DFT (r2SCAN) run on GaMo4S8 (space group F-43m) finished: cell volume (Z = 4) = 940.2 Å³, volume per atom = 18.08 Å³
rVV10 run on Hf3S4Te2 (space group C2/m, monoclinic) finished: cell volume (18 atoms) = 482.8 Å³